DFT results

Compound & Space group & Case & Theory & Remark & Result \\
\hline
GaBP2 & P-4m2 & - & LDA & doubtful: the gap is so narrow that the bands may be inverted & electron effective mass 0.25 m_e \\
rhombohedral Be$_{7}$BP$_{3}$ & R3m, no. 160 & - & r²SCAN & - & density 2.26 g/cm³; cohesive energy 4.08 eV/atom \\
rhombohedral NaSbN$_{2}$ & R-3m, no. 166 & - & SCAN & - & volume 12.4 Å³/atom \\
trigonal Si$_{6}$CGe$_{5}$ & P3m1, no. 156 & Sb atom occupying a Ge lattice site (SbGe) (site 1 of 5), 1 of 15 replaced & LDA & doubtful: it includes the strain energy of another functional's geometry & substitution energy 1.03 eV \\